DFT results

Crystal	Functional	Remark	Schottky barrier height for electrons [eV]	Schottky barrier height for holes [eV]
tetragonal NbP (001) on cubic GaAs (110)	r2SCAN+rVV10 with HSE06 band edges	this method failed a lab check: a barrier's change between two metals on one substrate	0.916	0.389